Calculated properties

We ran r2SCAN+rVV10 on B2TeO5 [C2/c] and found that its hole DOS mass mdh is 9.4 m0, its effective DOS Nv (T = 300 K) is 7.3e+20 per cm³ and its energy separation ΔE to the next valence band is 0.00 eV.

When BiSe2 [C2/m] is calculated with r2SCAN+rVV10, the hole DOS mass mdh is 0.95 m0, the effective DOS Nv (T = 300 K) is 2.3e+19 per cm³ and the energy separation ΔE to the next valence band is 0.12 eV.

When RuOBr2 [Immm] is calculated with r2SCAN+rVV10, the hole DOS mass mdh is 1.8 m0, the effective DOS Nv (T = 300 K) is 5.8e+19 per cm³ and the energy offset ΔE to the next same-spin valence band is 0.04 eV.

We ran r2SCAN+rVV10 on CeCl2F2 [Cmmm] and found that its hole DOS mass mdh is 2.0 m0, its effective DOS Nv (T = 300 K) is 7e+19 per cm³ and its energy separation ΔE to the next valence band is 0.10 eV.

We ran r2SCAN+rVV10 on β-GeSe2 and found that its hole DOS mass mdh is 3.3 m0, its effective DOS Nv (T = 300 K) is 1.5e+20 per cm³ and its energy separation ΔE to the next valence band is 0.00 eV.

We ran r2SCAN+U+rVV10 on MnCl3 [C2/c] and found that its hole DOS mass mdh is 21 m0, its effective DOS Nv (T = 300 K) is 2.3e+21 per cm³ and its energy offset ΔE to the next same-spin valence band is 0.01 eV.

We ran r2SCAN+U on FeSrO2I [C2/m] and found that its hole DOS mass mdh is 3.5 m0, its effective DOS Nv (T = 300 K) is 1.6e+20 per cm³ and its energy offset ΔE to the next same-spin valence band is 0.07 eV.

When CdTeBr6 [C2/m] is calculated with r2SCAN+rVV10, the hole DOS mass mdh is 2.8 m0, the effective DOS Nv (T = 300 K) is 1.1e+20 per cm³ and the energy separation ΔE to the next valence band is 0.26 eV.

When UVCl6 [C2/m] is calculated with r2SCAN+U+rVV10, the hole DOS mass mdh is 22 m0, the effective DOS Nv (T = 300 K) is 2.6e+21 per cm³ and the energy offset ΔE to the next same-spin valence band is 0.00 eV.

When SnCdSCl2 [Cmcm] is calculated with r2SCAN+rVV10, the hole DOS mass mdh is 3.7 m0, the effective DOS Nv (T = 300 K) is 1.8e+20 per cm³ and the energy separation ΔE to the next valence band is 0.00 eV.

When HAsTeO5 [P21/c] is calculated with r2SCAN+rVV10, the hole DOS mass mdh is 3.6 m0, the effective DOS Nv (T = 300 K) is 1.7e+20 per cm³ and the energy separation ΔE to the next valence band is 0.00 eV.